Task: estimate the r²SCAN+rVV10 with HSE06 band edges result for an I-for-Se substitution (I_Se) in triclinic SeTe (space group P1, No. 1) (site at 0.5 0.23 0.68, multiplicity 1, Wyckoff letter a).
Answer: E(+1/−1) - E_VBM 0.84 eV and E_CBM - E(+1/−1) 0.17 eV

Task: estimate the DD-RSH-CAM result for a Sc-for-C substitution (Sc_C) in 4H-CSi (2b site (1/3, 2/3, 0.44)) (remark: further charges may be stable).
Answer: E(+3/+2) - E_VBM 0.70 eV, E_CBM - E(+3/+2) 2.66 eV, E(+2/+1) - E_VBM 1.16 eV, E_CBM - E(+2/+1) 2.20 eV, E(+1/0) - E_VBM 2.91 eV and E_CBM - E(+1/0) 0.45 eV

Task: estimate the DD-RSH-CAM result for interstitial Cu in diamond cubic Si (space group Fd-3m).
Answer: E(+1/0) - E_VBM 1.06 eV and E_CBM - E(+1/0) 0.03 eV
In experiments on Si (Fd-3m), the defect level below the conduction band is 0.15 eV (for Cu, donor, interstitial Cu).

Task: estimate the HSE06 result for a C-for-O substitution (C_O) in triclinic Hf2N2O (space group P1, No. 1) (site at 0.22 0.74 0.21, multiplicity 1, Wyckoff letter a) (remark: further charges may be stable).
Answer: E(+4/−2) - E_VBM 1.59 eV and E_CBM - E(+4/−2) 1.57 eV

Task: estimate the HSE06 result for interstitial Ge in chalcopyrite CdGeAs2 (space group I-42d) (remark: further charges may be stable).
Answer: E(+2/+1) - E_VBM 0.51 eV, E_CBM - E(+2/+1) 0.01 eV, E(+1/0) - E_VBM 0.52 eV and E_CBM - E(+1/0) 0.00 eV

Q: What does r²SCAN+rVV10 with HSE06 band edges give for interstitial Sc in Sc2GeSe4 (space group Fd-3m)?
A: The E(+3/+2) - E_VBM is 0.25 eV and the E_CBM - E(+3/+2) is 1.00 eV.

Q: What does DD-RSH-CAM give for a vanadium-for-Ta substitution in monoclinic O9Ta2Te2 (space group P2_1/c, No. 14) (atomic position 4e: 0.37, 0.0, 0.6) (remark: further charges may be stable)?
A: The E(+3/0) - E_VBM is 1.66 eV, the E_CBM - E(+3/0) is 4.20 eV, the E_CBM - E(0/−1) is 4.04 eV, the E(−1/−2) - E_VBM is 3.09 eV and the E_CBM - E(−1/−2) is 2.77 eV.

Q: What does DD-RSH-CAM give for a F-for-O substitution (F_O) in tetragonal As2OSr4 (space group I4/mmm, No. 139)?
A: The E(+1/0) - E_VBM is 2.07 eV and the E_CBM - E(+1/0) is 0.00 eV.

Task: estimate the r²SCAN+rVV10 with HSE06 band edges result for a vacancy on the Mo sublattice (V_Mo) in hexagonal MoTe2.
Answer: E(+1/0) - E_VBM 0.27 eV, E_CBM - E(+1/0) 0.92 eV, E(0/−1) - E_VBM 0.71 eV, E_CBM - E(0/−1) 0.47 eV, E(−1/−2) - E_VBM 0.92 eV and E_CBM - E(−1/−2) 0.27 eV

Q: What does r²SCAN+rVV10 with HSE06 band edges give for a vacancy on the Hg sublattice (V_Hg) in cinnabar (HgS)?
A: The E(+2/0) - E_VBM is 0.85 eV, the E_CBM - E(+2/0) is 1.36 eV, the E(0/−2) - E_VBM is 0.92 eV and the E_CBM - E(0/−2) is 1.29 eV.

Q: What does r²SCAN with HSE06 band edges give for a Mg-for-Li substitution (Mg_Li) in rhombohedral potassium lithium aluminum hydride (K2LiAlH6) (space group R-3m, No. 166)?
A: The E(+1/0) - E_VBM is 3.59 eV and the E_CBM - E(+1/0) is 0.10 eV.

Q: What does DD-RSH-CAM give for N vacancy in YSc5N6 (space group C2/m) (site 4i at 0.26 0 0.74)?
A: The E(+3/+2) - E_VBM is 0.10 eV and the E_CBM - E(+3/+2) is 0.87 eV.

Q: What does HSE06 give for an Al-for-Mg substitution (Al_Mg) in orthorhombic AsCaMgSbSr (space group Cmc2_1, No. 36)?
A: The E(+1/0) - E_VBM is 1.54 eV and the E_CBM - E(+1/0) is 0.02 eV.

Q: What does r²SCAN+rVV10 with HSE06 band edges give for S on the F site (S_F) in monoclinic AsFS (space group P2_1/m, No. 11)?
A: The E(0/−1) - E_VBM is 1.37 eV and the E_CBM - E(0/−1) is 2.07 eV.

Q: What does r²SCAN with HSE06 band edges give for a vacancy on the Nd sublattice (V_Nd) in double perovskite NdO6Sr2Ta (remark: 4f levels left out)?
A: The E(−2/−3) - E_VBM is 1.40 eV and the E_CBM - E(−2/−3) is 3.87 eV.

Q: What does HSE06 give for a Si-for-N substitution (Si_N) in trigonal N8O6P6Sr3 (space group P-3, No. 147) (Wyckoff position 6g (0.03, 0.33, 0.39))?
A: The E(+3/+2) - E_VBM is 0.54 eV, the E_CBM - E(+3/+2) is 5.47 eV, the E(+2/+1) - E_VBM is 0.94 eV, the E_CBM - E(+2/+1) is 5.07 eV, the E(+1/0) - E_VBM is 2.75 eV and the E_CBM - E(+1/0) is 3.26 eV.

Q: What does DD-RSH-CAM give for a H interstitial (H_i) in monoclinic B6Ca2O11 (space group P2_1/c, No. 14)?
A: The E(+1/−1) - E_VBM is 5.69 eV and the E_CBM - E(+1/−1) is 4.27 eV.

Q: What does r²SCAN+rVV10 with HSE06 band edges give for a F-for-Te substitution (F_Te) in cubic ordered Hg0.25Cd0.75Te (space group P-43m, No. 215)?
A: The E(+1/−1) - E_VBM is 0.80 eV and the E_CBM - E(+1/−1) is 0.32 eV.

Task: estimate the HSE06 result for a native Zn interstitial (Zn_i) in orthorhombic mercury zinc sulfide (HgZn2S3) (space group Fdd2, No. 43) (remark: further charges may be stable).
Answer: E(+2/+1) - E_VBM 2.04 eV, E_CBM - E(+2/+1) 0.07 eV, E(+1/0) - E_VBM 2.09 eV and E_CBM - E(+1/0) 0.02 eV

Q: What does r²SCAN with HSE06 band edges give for a Ni-for-Sr substitution (Ni_Sr) in monoclinic barium strontium oxide (Ba5SrO6) (space group C2/m, No. 12)?
A: The E(+2/+1) - E_VBM is 0.35 eV, the E_CBM - E(+2/+1) is 3.13 eV, the E(+1/0) - E_VBM is 0.92 eV, the E_CBM - E(+1/0) is 2.56 eV, the E(0/−1) - E_VBM is 2.41 eV and the E_CBM - E(0/−1) is 1.07 eV.

Q: What does HSE06 give for a vacancy on the S sublattice (V_S) in monoclinic barium sulfide (BaS2) (space group C2/c, No. 15)?
A: The E(0/−4) - E_VBM is 2.05 eV and the E_CBM - E(0/−4) is 0.65 eV.

Task: estimate the r²SCAN with HSE06 band edges result for a Ni-for-Ta substitution (Ni_Ta) in double perovskite InO6Sr2Ta.
Answer: E(+2/+1) - E_VBM 0.81 eV, E_CBM - E(+2/+1) 5.04 eV, E(0/−1) - E_VBM 1.24 eV, E_CBM - E(0/−1) 4.61 eV, E(−1/−2) - E_VBM 2.79 eV and E_CBM - E(−1/−2) 3.06 eV

Task: estimate the HSE06 result for the N-Al pair (N_O–Al_Si) in tetragonal HfO4Si (space group I4_1/amd, No. 141) (remark: Al_Si–N_O(+4) has rearranged away from the named sites).
Answer: E(+4/+3) - E_VBM 1.32 eV and E_CBM - E(+4/+3) 5.92 eV

Task: estimate the HSE06 result for Ca on Al's site next to F on O's site in alpha-Al2O3 (space group R-3c).
Answer: E(+2/+1) - E_VBM 0.28 eV, E_CBM - E(+2/+1) 7.82 eV, E(+1/0) - E_VBM 0.68 eV, E_CBM - E(+1/0) 7.42 eV, E(0/−2) - E_VBM 7.65 eV and E_CBM - E(0/−2) 0.45 eV

Q: What does r²SCAN with HSE06 band edges give for Na on Pr's site in NaPrO2 (space group I41/amd) (remark: further charges may be stable; 4f levels left out)?
A: The E(−1/−2) - E_VBM is 1.47 eV and the E_CBM - E(−1/−2) is 3.27 eV.

Q: What does r²SCAN with HSE06 band edges give for a vacancy on the Cs sublattice (V_Cs) in rhombohedral cesium magnesium hydride (CsMgH3) (space group R-3m, No. 166) (site at 0 0 0, multiplicity 3, Wyckoff letter a) (remark: further charges may be stable)?
A: The E(0/−1) - E_VBM is 1.09 eV and the E_CBM - E(0/−1) is 2.58 eV.

Task: estimate the HSE06 result for interstitial H in HgGa4P4Se (space group R3m).
Answer: E(+1/−1) - E_VBM 1.25 eV and E_CBM - E(+1/−1) 0.38 eV

Task: estimate the HSE06 result for La on Zr's site next to Mg on Hf's site in HfZrO4 (space group Pc) (an ordered alloy) (remark: the host may rearrange around La_Zr–Mg_Hf(+2); the host may rearrange around La_Zr–Mg_Hf(+1)).
Answer: E(+2/+1) - E_VBM 0.45 eV and E_CBM - E(+2/+1) 5.13 eV

Task: estimate the PBE0 result for the Sr-Sc pair (Sr_Hf–Sc_Hf) in ferroelectric orthorhombic HfO2.
Answer: E(0/−1) - E_VBM 1.20 eV and E(−1/−3) - E_VBM 2.01 eV

Q: What does HSE06 give for a vacancy on the Zr sublattice (V_Zr) in triclinic yttrium zirconium oxide (Y4Zr3O12) (space group P-1, No. 2) (on the 2i (0.15, 0.6, 0.33) site)?
A: The E(+4/+3) - E_VBM is 0.89 eV, the E_CBM - E(+4/+3) is 4.94 eV, the E(+1/0) - E_VBM is 1.49 eV, the E_CBM - E(+1/0) is 4.33 eV, the E(0/−1) - E_VBM is 2.00 eV and the E_CBM - E(0/−1) is 3.82 eV.

Task: estimate the DD-RSH-CAM result for P on N's site in alpha-Si3N4 (space group P31c) (site 6c at 0.0 0.69 0.04) (remark: further charges may be stable).
Answer: E(+1/0) - E_VBM 1.66 eV, E_CBM - E(+1/0) 5.64 eV, E(0/−2) - E_VBM 5.72 eV, E_CBM - E(0/−2) 1.57 eV, E(−2/−4) - E_VBM 7.19 eV and E_CBM - E(−2/−4) 0.10 eV

Task: estimate the r²SCAN with HSE06 band edges result for a N-for-O substitution (N_O) in triclinic lead titanium oxide (Pb5Ti5O14) (space group P1, No. 1) (site at 0.8 0.89 0.59, multiplicity 1, Wyckoff letter a) (remark: further charges may be stable).
Answer: E(+1/−1) - E_VBM 0.58 eV and E_CBM - E(+1/−1) 0.80 eV